film of a-B0.8Hf0.2O1.6 on 4H-SiC
functional: r²SCAN with hybrid band edges
remark: a learned potential made the glass; this method failed a lab check: barrier for electrons
conduction band discontinuity ΔE_c (positive if higher in B0.8Hf0.2O1.6): 2.466 eV

BaPd(010) [Cmcm] on BaTiO3(100) [P4mm]
functional: r²SCAN+rVV10 with HSE06 band edges
remark: this method failed a lab check: a barrier's change between two metals on one substrate
Schottky barrier Φ_n: 0.07 eV
Schottky barrier Φ_p: 3.21 eV

Ag(111) [Fm-3m] on CaAl4O7(11-1) [C2/c]
functional: r²SCAN+rVV10 with HSE06 band edges
remark: this method failed a lab check: a barrier's change between two metals on one substrate
Schottky barrier Φ_n: 2.95 eV
Schottky barrier Φ_p: 2.93 eV

VRh–AlGaN2(10-10) interface
functional: r²SCAN with HSE06 band edges
remark: this method failed its lab check
Schottky barrier Φ_n: 1.76 eV
Schottky barrier Φ_p: 2.42 eV

Pm-3m LaCd(110) on Pmc21 ScAlN2(110) [wurtzite (10-10)]
functional: r²SCAN+rVV10 with HSE06 band edges
remark: this method failed a lab check: a barrier's change between two metals on one substrate
Schottky barrier Φ_n: 1.42 eV
Schottky barrier Φ_p: 2.79 eV

Ag(111) on YAlO3(100) (orthorhombic perovskite structure)
functional: r²SCAN+rVV10 with HSE06 band edges
Schottky barrier Φ_n: 3.37 eV

C2/m Ni3Sn4(001) on Fm-3m KH(100)
functional: r²SCAN+rVV10 with HSE06 band edges
remark: this method failed a lab check: a barrier's change between two metals on one substrate
Schottky barrier Φ_n: 1.84 eV
Schottky barrier Φ_p: 2.67 eV

Pb(001) on Si2N2O(110) (sinoite structure)
functional: r²SCAN+rVV10 with HSE06 band edges
Schottky barrier Φ_n: 4.06 eV

P4/mmm TiAl(101) on Pna21 ZnGeN2(010)
functional: r²SCAN+rVV10 with HSE06 band edges
remark: this method failed a lab check: a barrier's change between two metals on one substrate
Schottky barrier Φ_n: 0.970 eV
Schottky barrier Φ_p: 2.29 eV

Fm-3m VN(100) on Fm-3m ZrO2(110)
functional: r²SCAN+rVV10 with HSE06 band edges
remark: this method failed a lab check: a barrier's change between two metals on one substrate
Schottky barrier Φ_n: 1.22 eV
Schottky barrier Φ_p: 3.78 eV

Sc3CoC4 on InAlAs2(110)
functional: r²SCAN with HSE06 band edges
remark: this method failed its lab check
Schottky barrier Φ_n: 0.51 eV
Schottky barrier Φ_p: 0.85 eV

Ta(110) deposited on SrO-terminated SrTiO3(001)
functional: r²SCAN+rVV10 with HSE06 band edges
remark: the interface didn't stay intact
Schottky barrier Φ_n: -0.03 eV